Calculated properties

Ir<sub>2</sub>GeSb (space group Pmc2<sub>1</sub>) by r²SCAN (remark: metallic, and in good metals electrons carry most of the heat) -> electronic thermal conductivity by Wiedemann Franz at 300 K 37 W/(m K), bulk over shear modulus 2.18, longitudinal sound speed 4.48 km/s, transverse sound speed 2.39 km/s, mean sound speed 2.67 km/s, Debye temperature 307 K, minimum lattice thermal conductivity 0.77 W/(m K)
Zr5N4 (space group R-3m) by WC -> density of states within about 0.2 eV of the Fermi level 0.501 states/eV per atom
MgNi<sub>2</sub>IrC (space group P4/mmm) by r²SCAN -> interband ε2 (3 eV) 9.4, interband ε2 (5 eV) 6.2
NiPdAu2 (space group P4/mmm) by r²SCAN with spin–orbit coupling -> orbital moments (spins along a, Ni) 0.078 μB, orbital moments (spins along c, Ni) 0.035 μB